Sb2Au2Sn in P3m1
functional: r²SCAN
calculated density: 10.06 g/cm³
average distance from each atom to its closest neighbor: 2.851 Å
length of lattice vector a: 4.109 Å
unit cell dimension c: 8.535 Å
average distance from the Sb site to its first coordination shell: 3.081 Å

In$_{8}$CuSr$_{2}$ in P4/mmm, tetragonal
functional: r²SCAN
d$_{NN}$(Cu–In): 2.82 Å
smallest indium–indium separation d$_{min}$: 2.96 Å
d$_{NN}$(Sr–In): 3.34 Å

Li$_{3}$CmSe$_{3}$ in R-3, rhombohedral
functional: r²SCAN
density-of-states mass of conduction electrons: 19 mₑ
300 K effective density of conduction-band states N$_{C}$: 2.2e+21 cm^-3
energy distance to the next-lowest conduction band with the same spin orientation: 0.02 eV
effective mass of holes: 1.0 mₑ
hole DOS effective mass: 1.4 mₑ
effective DOS N$_{v}$ (T = 300 K): 4e+19 cm^-3

tungsten containing dissolved rhenium at 400 kelvin
functional: r²SCAN
grain boundary segregation free energy: -0.603 eV
minimum segregation energy: -0.717 eV
volume change per solute atom: -1.124 Å3

IrAgFr$_{2}$F$_{6}$ in Fm-3m, cubic
functional: r²SCAN
principal component of the electric field gradient at the francium site: 0.00 ×10²¹ V/m²
principal component of the electric field gradient at the silver site: 0.00 ×10²¹ V/m²
principal component of the electric field gradient at the iridium site: 0.00 ×10²¹ V/m²
principal component of the electric field gradient at the fluorine site: 17.0 ×10²¹ V/m²
F-site field-gradient asymmetry parameter: 0.00

U$_{2}$N$_{2}$Te in I4/mmm, tetragonal, O$_{N}$, on 1 of 10 sublattice sites
functional: r²SCAN
mean density of states in a window of roughly ±0.4 eV centred on E$_{F}$: 0.677 states/eV per atom
spin polarization near the Fermi level: 99.46 %
M$_{tot}$ per cell: 21 Bohr magnetons
maximum local spin moment: 2.121 Bohr magnetons

double perovskite NbCoSr$_{2}$O$_{6}$ in Fm-3m, cubic
functional: r²SCAN+U shifted to the HSE06 gap
RI (long-wavelength limit): 2.23
high-frequency dielectric constant: 4.95
real refractive index (589 nm): 2.30
Abbe value: 22
optical absorption edge at 1 μm⁻¹ (direct transitions only): 3.94 eV
calculated blueshift of the absorption onset from the bandgap: 0.14 eV

SrAl2 in Imma
functional: r²SCAN
ρλ product along the least favorable axis: 84.0 ×10⁻¹⁶ Ω m²

InNb$_{3}$B$_{2}$ in P6$_{3}$/mmc, hexagonal
functional: r²SCAN
dip position in the reflection spectrum: 560 nm
reflectance at the dip minimum: 46 %

V$_{3}$TiO$_{8}$ in Cc, monoclinic
functional: r²SCAN+U and HSE06
low-frequency dielectric constant: 18.7

Ba2AgAuBi2 in P-6m2
functional: r²SCAN+rVV10
reflectivity (450 nm): 42 %
reflectivity (550 nm): 54 %
reflectivity (633 nm): 54 %
reflectivity (650 nm): 53 %

Tl2HgSnSe4 in I-42m
functional: r²SCAN and r²SCAN+rVV10
remark: signs depend on the cell's orientation
lattice contribution to the linear electro-optic coefficient r$_{63}$: -2.16 pm/V
lattice contribution to the linear electro-optic coefficient r$_{41}$: -1.54 pm/V

ZnCaGe in P4/nmm, tetragonal
functional: HSEsol
calculated energy gap: 0.00 eV

HgAt$_{2}$O$_{6}$ in P2$_{1}$, monoclinic
functional: r²SCAN
d$_{NN}$(At–O): 1.95 Å
d$_{NN}$(Hg–O): 2.19 Å

InCeCaCl$_{6}$ in P-31c, trigonal
functional: r²SCAN+U
E$_{f}$: -2.29 eV atom⁻¹

AgCuZnAlS4 in I-4
functional: r²SCAN+rVV10
shear modulus of elasticity: 20 GPa
Young's modulus: 56 GPa

C$_{11}$H$_{8}$N$_{3}$NiS$_{4}$ in P-1, triclinic
functional: r²SCAN+rVV10
energy above the convex hull: 280 meV per atom
atomisation energy per atom: 4.93 eV atom⁻¹
calculated density: 1.74 g/cm³

AlGa$_{4}$InN$_{6}$ in Pmm2, orthorhombic, carriers: holes
functional: a thermal average over PBEsol's bands (fitted to HSE06's, with spin-orbit coupling)
valence-band conductivity effective mass based on HSE06 bands: 0.771 mₑ

VZnSi$_{2}$O$_{6}$ in C2/c, monoclinic
functional: r²SCAN+U
hole effective mass m$_{h}$* at 5° from [001]: 12 mₑ

SnAlTi$_{2}$ in I-4m2, tetragonal
functional: r²SCAN
interband part of Im ε(ω) at a photon energy of 3 eV: 13
interband part of Im ε(ω) at a photon energy of 5 eV: 13

C13H22O5 in P-1
functional: r²SCAN+rVV10
E$_{f}$: -0.35 eV atom⁻¹

rocksalt BaTe in Fm-3m, cubic, O$_{Te}$
functional: DD-RSH-CAM
E(0/+2) - E$_{VBM}$: 0.57 eV
E$_{CBM}$ - E(0/+2): 2.19 eV

GaAu$_{3}$Ba$_{6}$ in P2$_{1}$/m, monoclinic
functional: r²SCAN
Ga-site μ$_{spin}$ magnitude (incl. SOC): 0.26 Bohr magnetons

C$_{5}$H$_{7}$NO in P2$_{1}$/c, monoclinic
functional: r²SCAN+rVV10
m* of holes at 19° from the normal to (001): 2.6 mₑ
m$_{h}$* (19° from a): 5.5 mₑ
hole effective mass along the b axis: 16 mₑ